Simulation summary

1. C6H4BrNO [P2_1], P = 8 GPa: rVV10 hole effective mass mh* harmonically averaged over directions 2.074 m0
2. Ni2ZrAl [Fm-3m]: DFT (r2SCAN) phonon cutoff energy 39 meV
3. Sr4Pd8Bi3Sb [Fmm2], biaxially strained by -1.5% in the (010) plane: DFT (r2SCAN) a 9.382 Å, b-axis lattice constant 14.57 Å, lattice parameter c 11.25 Å, ρ 8.427 g cm⁻³, mean nearest-neighbour (NN) spacing 2.812 Å, minimum first-shell distance around Sb 2.705 Å
4. Ba3VO5 [I4/mcm], neutral Ba vacancy (10-fold site), 36-atom cell, from the pure elements: hybrid DFT (HSE06) formation enthalpy 2.81 eV
5. Be2SnSiSb4 [I-4]: DFT (r2SCAN) formation enthalpy 0.01 eV per atom
6. HfPbSi2O8 [I-4m2]: PET-OMat-S (machine-learned potential) (remark: without LO-TO splitting) highest phonon wavenumber at q = 0 (without LO–TO splitting) 956 cm⁻¹
7. Nb2PdAu [P4/mmm]: DFT (r2SCAN) formation enthalpy -0.24 eV per atom
8. Rb2SrInSb2 [Ibam]: r2SCAN+rVV10 formation enthalpy -0.66 eV per atom